Simulation summary

r²SCAN+rVV10 run on Sn2TeO7 (P21212, #18) finished: density = 6.84 g/cm³, energy above the convex hull of competing phases = 38 meV per atom, energy of cohesion = 4.48 eV per atom
DFT-r2SCAN run on ordered Zr0.5Ti0.5NbS4 (C2/m, #12) finished: density = 3.81 g/cm³, energy above the convex hull of competing phases = 53 meV per atom, energy of cohesion = 5.29 eV per atom, electronic DOS g(EF) = 0.40 per eV per atom
r²SCAN+rVV10 run on Rb2ZnGeSe4 (I-42m) finished: density = 4.71 g/cm³, energy above the convex hull of competing phases = 7 meV per atom, energy of cohesion = 3.25 eV per atom
DFT-PBE run on RuPd (R-3m, #166), m/n superlattice, m = 1, n = 1 finished: density = 11.93 g/cm³, avg. NN distance rNN = 2.722 Å, a-axis length = 2.722 Å, unit-cell edge length c = 13.50 Å, average distance d_avg from Pd to the 12 nearest atoms = 2.734 Å, average distance d_avg from Ru to the 12 nearest atoms = 2.734 Å